Simulation summary

[r2SCAN with HSE06 band edges] Y2ScInS6 in R3, point defect F_S, site multiplicity 9, Wyckoff letter b, coordinates 0.04, 0.35, 0.77: (+/-) level relative to the valence band maximum = 2.36 eV, (+/-) level's depth below the conduction band minimum = 0.28 eV
[r2SCAN with HSE06 band edges] CuBS2 in I-42d, S on B's site: (-/2-) level relative to the valence band maximum = 2.04 eV, (-/2-) level's depth below the conduction band minimum = 0.73 eV, (2-/3-) level relative to the valence band maximum = 2.52 eV, (2-/3-) level's depth below the conduction band minimum = 0.24 eV
[DD-RSH-CAM] Cd2Si2AsP3 in C2, point defect Va_As: (3+/2+) level relative to the valence band maximum = 0.25 eV, (3+/2+) level's depth below the conduction band minimum = 1.69 eV, (2+/+) level relative to the valence band maximum = 0.31 eV, (2+/+) level's depth below the conduction band minimum = 1.62 eV, (+/0) level relative to the valence band maximum = 0.65 eV, donor ionization energy (+/0) = 1.29 eV
[DD-RSH-CAM] ordered Hf0.875Zr0.125O2 in P-1, point defect Nb_Hf, 2i site at (0.33, 0.09, 0.97): (+/0) level relative to the valence band maximum = 4.03 eV, donor ionization energy (+/0) = 2.68 eV, acceptor ionization energy (0/-) = 4.82 eV, (0/-) level's depth below the conduction band minimum = 1.88 eV
[HSE06 hybrid DFT] BaZn2Si2O7 in Cmcm, N on O's site, site 8g at 0.19 0.97 0.25: (+/0) level relative to the valence band maximum = 0.39 eV, donor ionization energy (+/0) = 4.88 eV, acceptor ionization energy (0/-) = 2.38 eV, (0/-) level's depth below the conduction band minimum = 2.89 eV
[HSE06 hybrid DFT] hexagonal boron nitride, C_B-Va_N complex (remark: C_B–v_N can rearrange into a lower defect): (2+/+) level relative to the valence band maximum = 1.02 eV, (2+/+) level's depth below the conduction band minimum = 4.53 eV, (+/0) level relative to the valence band maximum = 2.41 eV, donor ionization energy (+/0) = 3.14 eV, (0/2-) level relative to the valence band maximum = 3.91 eV, (0/2-) level's depth below the conduction band minimum = 1.64 eV
[r2SCAN with HSE06 band edges] silicon (Si), point defect Sb_Si (remark: further charges may be stable): (+/0) level relative to the valence band maximum = 1.12 eV, donor ionization energy (+/0) = 0.03 eV [measured: Si (Fd-3m): defect level above the valence band = 1.07 eV (for Sb, donor), defect level below the conduction band = 0.043 eV (for Sb, shallow donor)]
[r2SCAN with HSE06 band edges] Tb3ONSe2 in C2/m, V on Tb's site, site 4i at 0.39 0 0.06 (remark: further charges may be stable; 4f levels left out): (2+/+) level relative to the valence band maximum = 1.19 eV, (2+/+) level's depth below the conduction band minimum = 1.75 eV, (+/0) level relative to the valence band maximum = 1.91 eV, donor ionization energy (+/0) = 1.03 eV
[DD-RSH-CAM] Ba2WO5 in Pnma, point defect Va_O, 4a (0, 0, 0) (remark: further charges may be stable): (2+/+) level relative to the valence band maximum = 4.57 eV, (2+/+) level's depth below the conduction band minimum = 1.08 eV, (+/0) level relative to the valence band maximum = 4.93 eV, donor ionization energy (+/0) = 0.72 eV
[r2SCAN with HSE06 band edges] ordered Mg0.75Hg0.25O in Cmmm, point defect Li_Hg (remark: further charges may be stable; Its formation energy is below zero at every Fermi level, so either the crystal takes up this defect in bulk, or a competing phase that would limit it isn't listed): acceptor ionization energy (0/-) = 0.64 eV, (0/-) level's depth below the conduction band minimum = 1.51 eV
[HSE06 hybrid DFT] CsTbZnSe3 in Cmcm, point defect Ba_Cs (remark: 4f levels left out): (+/-) level relative to the valence band maximum = 2.77 eV, (+/-) level's depth below the conduction band minimum = 0.22 eV
[DD-RSH-CAM] tetragonal PTO, point defect H_i: (+/0) level relative to the valence band maximum = 2.78 eV, donor ionization energy (+/0) = 1.07 eV, acceptor ionization energy (0/-) = 3.68 eV, (0/-) level's depth below the conduction band minimum = 0.17 eV
[r2SCAN+rVV10 with HSE06 band edges] HgIn4P4S in R3m, Mg on In's site, site 3a at 0 0 0.6: acceptor ionization energy (0/-) = 0.04 eV, (0/-) level's depth below the conduction band minimum = 1.13 eV
[HSE06 hybrid DFT] sinoite (disilicon dinitride oxide), point defect Sc_Si (remark: further charges may be stable): acceptor ionization energy (0/-) = 0.82 eV, (0/-) level's depth below the conduction band minimum = 5.77 eV
[HSE06 hybrid DFT] BiSnSbO6 in P-31c, point defect Va_Sn: (-/2-) level relative to the valence band maximum = 1.01 eV, (-/2-) level's depth below the conduction band minimum = 2.43 eV, (2-/4-) level relative to the valence band maximum = 1.03 eV, (2-/4-) level's depth below the conduction band minimum = 2.42 eV
[DD-RSH-CAM] Ba3ThSe5S2 in Imm2, point defect Va_Th: (2-/4-) level relative to the valence band maximum = 2.05 eV, (2-/4-) level's depth below the conduction band minimum = 0.90 eV
[r2SCAN with HSE06 band edges] tetragonal lithium metaborate, point defect Va_Li: acceptor ionization energy (0/-) = 1.97 eV, (0/-) level's depth below the conduction band minimum = 7.24 eV
[r2SCAN+rVV10 with HSE06 band edges] C9H7AgN2 in P2_1, point defect Va_H, 2a (0.45, 0.34, 0.78): acceptor ionization energy (0/-) = 2.87 eV, (0/-) level's depth below the conduction band minimum = 0.90 eV
[r2SCAN with HSE06 band edges] W2O3(PO4)2 in Pnma, point defect Li_i (remark: further charges may be stable): (+/0) level relative to the valence band maximum = 3.15 eV, donor ionization energy (+/0) = 0.81 eV
[HSE06 hybrid DFT] hafnium silicate (HfSiO4) in I4_1/amd, N_O-Ti_Hf complex: acceptor ionization energy (0/-) = 2.22 eV, (0/-) level's depth below the conduction band minimum = 5.02 eV, (-/2-) level relative to the valence band maximum = 4.85 eV, (-/2-) level's depth below the conduction band minimum = 2.39 eV, (2-/3-) level relative to the valence band maximum = 7.08 eV, (2-/3-) level's depth below the conduction band minimum = 0.16 eV
[HSE06 hybrid DFT] calcium ferrite-type MgAl2O4 in Pnma, interstitial Mg (remark: further charges may be stable): (2+/+) level relative to the valence band maximum = 5.90 eV, (2+/+) level's depth below the conduction band minimum = 1.23 eV
[r2SCAN with HSE06 band edges] Ba7Zr(BO3)6 in R-3, point defect Co_Zr: acceptor ionization energy (0/-) = 1.43 eV, (0/-) level's depth below the conduction band minimum = 4.31 eV, (-/2-) level relative to the valence band maximum = 2.51 eV, (-/2-) level's depth below the conduction band minimum = 3.23 eV, (2-/3-) level relative to the valence band maximum = 5.04 eV, (2-/3-) level's depth below the conduction band minimum = 0.70 eV
[HSE06 hybrid DFT] BaSrO2 in R-3m, La on Sr's site: (+/0) level relative to the valence band maximum = 4.00 eV, donor ionization energy (+/0) = 0.00 eV
[DD-RSH-CAM] Sr2P2S6 in P2_1/c, point defect Br_S, reduced coordinates (0.36, 0.5, 0.26), position 4e (remark: further charges may be stable): (+/-) level relative to the valence band maximum = 2.63 eV, (+/-) level's depth below the conduction band minimum = 2.47 eV
[DD-RSH-CAM] YWN3 in C2/c, point defect N_i (remark: further charges may be stable): (3+/+) level relative to the valence band maximum = 1.19 eV, (3+/+) level's depth below the conduction band minimum = 2.55 eV, (+/0) level relative to the valence band maximum = 1.82 eV, donor ionization energy (+/0) = 1.93 eV, acceptor ionization energy (0/-) = 2.12 eV, (0/-) level's depth below the conduction band minimum = 1.62 eV
[r2SCAN meta-GGA] 4H-silicon carbide in P6_3mc, As_Si-Cl_C complex (remark: As_Si–Cl_C(+4) may not be converged): (4+/3+) level relative to the valence band maximum = -0.18 eV
[r2SCAN with HSE06 band edges] ordered Hf0.5Zr0.5O2 in P-4m2, point defect Al_Hf (remark: further charges may be stable): (+/-) level relative to the valence band maximum = 1.27 eV, (+/-) level's depth below the conduction band minimum = 4.69 eV
[DD-RSH-CAM] HoTaO4 in C2/c, O vacancy, site 8f at 0.24 0.47 0.21 (remark: 4f levels left out): (2+/+) level relative to the valence band maximum = 4.29 eV, (2+/+) level's depth below the conduction band minimum = 2.68 eV, (+/0) level relative to the valence band maximum = 4.66 eV, donor ionization energy (+/0) = 2.32 eV, acceptor ionization energy (0/-) = 5.96 eV, (0/-) level's depth below the conduction band minimum = 1.01 eV
[r2SCAN with HSE06 band edges] ordered In1.5Ga0.5O3 in R-3, point defect Va_Ga, 3a (0, 0, 0): (2+/+) level relative to the valence band maximum = 0.72 eV, (2+/+) level's depth below the conduction band minimum = 2.28 eV, (+/0) level relative to the valence band maximum = 1.47 eV, donor ionization energy (+/0) = 1.52 eV, (2-/3-) level relative to the valence band maximum = 2.15 eV, (2-/3-) level's depth below the conduction band minimum = 0.84 eV
[DD-RSH-CAM] CuHg2BS4 in I-4, point defect Va_S (remark: further charges may be stable): (2+/0) level relative to the valence band maximum = 0.63 eV, (2+/0) level's depth below the conduction band minimum = 0.87 eV
[HSE06 hybrid DFT] carbon (C) in Fd-3m, S_C-C_i complex (remark: the host may rearrange around S_C–C_i(0)): (+/0) level relative to the valence band maximum = 0.89 eV, donor ionization energy (+/0) = 4.41 eV
[r2SCAN+rVV10 with HSE06 band edges] antimonselite (antimony triselenide), point defect In_Sb, direct coordinates 0.36 0.25 0.96, Wyckoff symbol 4c (remark: further charges may be stable): (0/2-) level relative to the valence band maximum = 1.17 eV, (0/2-) level's depth below the conduction band minimum = 0.24 eV